First-principles data

glassy Ge19S5Se59Te17 by r2SCAN meta-GGA (remark: a learned potential made the glass) → static relative permittivity εr 10.3
Ag8Ga2Al3 (space group C2/m) by r2SCAN meta-GGA → product of resistivity and electron mean free path along the least favourable axis 20.5 ×10⁻¹⁶ Ω m²